DFT results

Nb2TiCrN4 in Imma / r²SCAN / magnetic moment 0.32 μB per atom
C₁₀H₆CaN₄O₄ in I4₁/amd / r2SCAN+rVV10 / mean Bader basin volume (Ca) 12.0 Å³ / mean Bader basin volume (C) 8.3 Å³ / mean Bader basin volume (O) 17.3 Å³ / mean Bader basin volume (N) 14.7 Å³ / mean Bader basin volume (H) 6.2 Å³